DFT results

PrPdSb (F-43m), temperature: 300 by Boltzmann equation in r2SCAN -> average lattice thermal conductivity at 300 K (r2SCAN) 3.22 W/m-K, r2SCAN BTE phonon thermal conductivity κ_ph in the direction of poorest heat conduction at 300 K 3.22 W/m-K, κ_ph anisotropy ratio (max/min, 300 K, r2SCAN-BTE) 1.00, r2SCAN BTE mode-averaged phonon linewidth normalized by frequency at 300 K 1.2 %, relative coherence contribution to the lattice thermal conductivity at 300 K (BTE, r2SCAN) 1 %
tetragonal SrAu2O4 (strontium gold oxide) (I4_1/a) by Boltzmann equation in r2SCAN -> average lattice thermal conductivity at 300 K (r2SCAN) 14.69 W/m-K
half-Heusler LiMgSb by Boltzmann equation in r2SCAN -> average lattice thermal conductivity at 300 K (r2SCAN) 10.75 W/m-K
cubic RhPS (P2_13), temperature: 300 by Boltzmann equation in r2SCAN -> average lattice thermal conductivity at 300 K (r2SCAN) 42.5 W/m-K
tetragonal PtSe (platinum selenide) (P4_2/mmc) by Boltzmann equation in r2SCAN -> average lattice thermal conductivity at 300 K (r2SCAN) 38.3 W/m-K
tetragonal KLi2PS4 (I-42m), temperature: 300 by Boltzmann equation in r2SCAN -> average lattice thermal conductivity at 300 K (r2SCAN) 2.97 W/m-K, r2SCAN BTE phonon thermal conductivity κ_ph in the direction of poorest heat conduction at 300 K 2.27 W/m-K, κ_ph anisotropy ratio (max/min, 300 K, r2SCAN-BTE) 1.46, r2SCAN BTE mode-averaged phonon linewidth normalized by frequency at 300 K 2.8 %, relative coherence contribution to the lattice thermal conductivity at 300 K (BTE, r2SCAN) 7 %
monoclinic CsRbNaPO4 (P2_1/m), temperature: 300 by Boltzmann equation in r2SCAN -> average lattice thermal conductivity at 300 K (r2SCAN) 0.90 W/m-K
rhombohedral RbNa2Ag3P2 (rubidium sodium silver phosphide) (R-3m), temperature: 300 by Boltzmann equation in r2SCAN -> average lattice thermal conductivity at 300 K (r2SCAN) 0.83 W/m-K
monoclinic HfTiO4 (hafnium titanate) (P2_1/c), temperature: 300 by Boltzmann equation in r2SCAN -> average lattice thermal conductivity at 300 K (r2SCAN) 4.67 W/m-K, r2SCAN BTE phonon thermal conductivity κ_ph in the direction of poorest heat conduction at 300 K 3.77 W/m-K, κ_ph anisotropy ratio (max/min, 300 K, r2SCAN-BTE) 1.40, average frequency-normalised phonon broadening at 300 K at the r2SCAN level 2.0 %, relative coherence contribution to the lattice thermal conductivity at 300 K (BTE, r2SCAN) 12 %